VNbO₄ [P-42₁m, no. 113] by r2SCAN+U => max. atomic moment 1.52 μ_B, net magnetization 0.00 T, energetic preference for ferromagnetism over the lowest-lying alternative ordering -2 meV per magnetic atom